Crystal & Symmetry & Case & Theory & Result \\
\hline
gamma′-Ni3Al & Pm-3m & +3.6% biaxial strain in the (110) plane & LDA & frequency of the lowest Γ-point optical mode (negative values denote imaginary frequencies) 188.8 cm-1 \\
amorphous Ge33Te67 & - & - & a learned potential & mass density ρ$_m$ 5.317 g/cm³; number of atoms per unit volume 29.253 atoms/nm³; mean coordination number ⟨r⟩ 2.789 \\
Li4Zn3 & R-3m & started as R-3m & r²SCAN & computed VBM–CBM gap 0.00 eV \\
orthorhombic N$_4$NbTa$_2$Zr & Pmm2 & keeping the HfZrTa$_2$N$_4$ lattice & PBEsol+DMFT & largest screened d-shell local moment in the paramagnetic phase 0.068 Bohr magnetons; max. d-shell μ$_{inst}$ 1.580 Bohr magnetons; quasiparticle mass enhancement 1.020 \\
monoclinic Ca$_3$Ce$_2$HfN$_6$ & C2/m & - & r²SCAN & energy above the convex hull 16 meV/atom; E$_{coh}$ per atom 5.71 eV per atom; D$_{calc}$ 6.23 g/cm³; E$_{form}$ (SOC) -1.606 eV per atom \\
Ba2AlAsSe5 & Pnma & - & r2SCAN+rVV10 & average electron effective mass 0.97 m₀ \\
trigonal F$_6$LiTcTl & P$\bar{3}$1c & - & r²SCAN & spacing between the uppermost valence band and the next one of like spin 0.01 eV \\
rhombohedral CsH$_3$O$_4$Ti & R$\bar{3}$m & - & HSEsol & computed VBM–CBM gap 6.54 eV \\
HgZn2Te3 & Cc & holes & HSE06 + SOC & thermoelectric power (TEP) at 900 K with doping of 1e+18 per cubic centimetre 597 μV/K; thermoelectric power (TEP) at 900 K with doping of 1e+19 per cubic centimetre 401 μV/K; thermoelectric power (TEP) at 900 K with doping of 1e+20 per cubic centimetre 213 μV/K; thermoelectric power (TEP) at 900 K with doping of 1e+21 per cubic centimetre 74 μV/K \\
monoclinic O$_6$SrTi$_2$Zn & C2/c & - & r²SCAN & energy offset between the first and second valence bands 0.19 eV \\
tetragonal BaMgSn(0 0 1) slab & P4/nmm & - & r²SCAN & WF 1.73 eV \\
orthorhombic CaS$_4$Sc$_2$ & Pnma & - & r2SCAN + SOC & intrinsic Seebeck coefficient at 900 K -148 μV/K \\